{"compound": "LiLuTi2O6", "space_group": "Pmc2_1", "method": "MPB, on r²SCAN with the gap of HSE06", "minimum wavelength for anomalous GVD in a waveguide [nm]": 612}